Calculated properties

With PET-MAD-S 1.6+D3(BJ) (machine-learned potential), we obtain for GeHfO₃ [R3m] a unit cell volume (hexagonal axes, 15 atoms) of 209.4 Å³.

Calculations on zirconium silicon telluride [P4/nmm] with r2SCAN+rVV10 yield a unit cell volume of 135.8 Å³, a number of atoms in the cell of 6 and a volume per atom of 22.63 Å³.

Calculations on Sc₄RuCo [I422] with PBEsol yield a unit cell volume (12 atoms) of 222.9 Å³.

Calculations on LaCu₃Al₂ [Cmmm] with r2SCAN yield a unit cell volume (Z = 2) of 202.2 Å³.